Calculated properties

| compound | functional | remark | result |
|---|---|---|---|
| Mg0.125Zn0.875O/Mg0.125Cd0.125Zn0.75O on GaN(0001) | HSE06 with spin–orbit coupling | - | conduction band offset (second layer relative to the first layer) -0.343 eV; calculated E$_{g}$(first layer) 2.73 eV; calculated E$_{g}$(second layer) 2.38 eV |
| Hg$_{0.375}$Zn$_{0.625}$S$_{0.3125}$Se$_{0.6875}$/InP heterojunction on InP(110) | HSE06 with spin–orbit coupling | this method failed a lab check: barrier for electrons | conduction band offset (second layer relative to the first layer) 0.411 eV |
| InP/In$_{0.3125}$Ga$_{0.6875}$As$_{0.8125}$Sb$_{0.1875}$ heterojunction on InP(001) | HSE06 with spin–orbit coupling | - | conduction band offset (second layer relative to the first layer) -0.216 eV; valence band offset (first layer relative to the second layer) -0.655 eV; calculated E$_{g}$(first layer) 1.384 eV; calculated E$_{g}$(second layer) 0.513 eV |
| AlAs0.875Sb0.125/Al0.75Ga0.25As on GaAs(110) | HSE06 with spin–orbit coupling | - | conduction band offset (second layer relative to the first layer) 0.190 eV; valence band offset (first layer relative to the second layer) 0.165 eV; calculated E$_{g}$(first layer) 1.599 eV; calculated E$_{g}$(second layer) 1.954 eV |
| LaScO$_{3}$/BiLuO$_{3}$ heterojunction on BiLuO$_{3}$(001) | a dielectric-dependent hybrid with spin–orbit coupling | this method failed a lab check: barrier for electrons | conduction band offset (second layer relative to the first layer) -1.551 eV |
| SiGe (Ge content 84.375%)/Si heterojunction on Si(001) | HSE06 with spin–orbit coupling | - | conduction band offset (second layer relative to the first layer) -0.314 eV; valence band offset (first layer relative to the second layer) 0.884 eV; calculated E$_{g}$(first layer) 0.552 eV; calculated E$_{g}$(second layer) 1.123 eV |
| LaScO$_{3}$/SrZr$_{0.5}$Hf$_{0.5}$O$_{3}$ heterojunction on SrZrO$_{3}$(001) | a dielectric-dependent hybrid with spin–orbit coupling | this method failed a lab check: barrier for electrons | conduction band offset (second layer relative to the first layer) -0.461 eV |
| Hg$_{0.3125}$Mg$_{0.6875}$S$_{0.625}$Te$_{0.375}$/AlGaSb (Al content 37.5%) heterojunction on GaSb(110) | HSE06 with spin–orbit coupling | this method failed a lab check: barrier for electrons | conduction band offset (second layer relative to the first layer) 0.806 eV |